First-principles data

* Cs$_{2}$HfSc$_{2}$Te$_{6}$ [C2/m, #12]: r²SCAN+rVV10 energy above the convex hull 0.0 meV/atom, cohesion energy 4.24 eV atom⁻¹, mass density 5.26 g cm⁻³, SOC-corrected formation energy -1.352 eV atom⁻¹